Calculated properties

| compound | system | theory | interlayer binding energy of the bilayer [J/m²] |
|---|---|---|---|
| zirconium disulphide | freestanding sheet, 180°-twisted bilayer, S-on-S stacking | LDA | 0.111 |
| Ga2SeS | sheet, two layers, parallel, Se over S | SevenNet-l3i5+D3(BJ) (machine-learned potential) | 0.212 |